DFT results

| formula | space group | method | remark | result | measured |
|---|---|---|---|---|---|
| BGaP2 | P3m1 | PBEsol | doubtful | ε_∞ (isotropic average) 10.51; direction-averaged n(0) 3.241 | - |
| Ag2NbO6Ta | R-3 | PBEsol | - | ε_∞ (isotropic average) 7.727; direction-averaged n(0) 2.780 | - |
| rutile (titanium dioxide) | - | PBEsol | - | ε_∞ (isotropic average) 7.957; direction-averaged n(0) 2.821 | electronic permittivity = 7.37 (rutile, weighted mean over directions), refractive index = 2.8 (rutile) |
| Ca3PbSe4 | Pm-3m | PBEsol | doubtful | ε_∞ (isotropic average) 10.18; direction-averaged n(0) 3.191 | - |
| CdPbSe2 | R-3m | PBEsol | doubtful | ε_∞ (isotropic average) 16.55; direction-averaged n(0) 4.069 | - |
| Cs3F4K | Pm-3m | PBEsol | - | ε_∞ (isotropic average) 2.323; direction-averaged n(0) 1.524; Δn (n_e − n_o) 0.000 | - |
| Al2AsGaP2 | Imm2 | r2SCAN | - | ε_∞ (isotropic average) 8.361; direction-averaged n(0) 2.892 | - |
| GaN2Y | P3m1 | LDA | doubtful | ε_∞ (isotropic average) 7.239; direction-averaged n(0) 2.690 | - |
| ClI3K4 | Pm-3m | PBE | - | ε_∞ (isotropic average) 2.663; direction-averaged n(0) 1.632; Δn (n_e − n_o) 0.000 | - |
| Ba3CdF8 | Pm-3m | PBEsol | - | ε_∞ (isotropic average) 2.532; direction-averaged n(0) 1.591; Δn (n_e − n_o) 0.000 | - |
| Al4AsP3 | P-43m | PBEsol | doubtful | ε_∞ (isotropic average) 8.610; isotropic average of the lattice thermal conductivity tensor at 300 K 45.63 W/(m K); Tr(κ_L)/3 at 300 K with zero isotopic mass variance 45.63 W/(m K); direction-averaged n(0) 2.934 | - |
| F3IK4 | Pm-3m | PBE | - | ε_∞ (isotropic average) 2.127; direction-averaged n(0) 1.458; Δn (n_e − n_o) 0.000 | - |